DFT results

* trigonal Y2Ge2O5 in P-3m1: rev-vdW-DF2 harmonic mean of the directional hole effective masses 1.621 m_0
* orthorhombic Ba3AsAt3 in Pmmm: HSE calculated E_g 1.8 eV
* tetragonal hafnium nickel silicide (HfNi2Si2) in I4/mmm: LDA enthalpy of formation -0.8 eV per atom
* hexagonal rubidium barium tungsten oxide (Rb4BaW3O12) in P63: r²SCAN volume 22 A^3/atom
* rhombohedral Li4SeS in R-3m, 1:1 superlattice: GW (G0W0 from PBE) calculated E_g 4.5 eV
* orthorhombic scandium molybdenum boride (ScMoB3) in Cmcm: GGA-PBEsol magnetization M 0.0 μB per atom
* La4BiO4Br in C2/m: r²SCAN volume 23 A^3/atom
* tetragonal CoTeO4 in P-421m: r2SCAN+rVV10 enthalpy of formation -1.2 eV per atom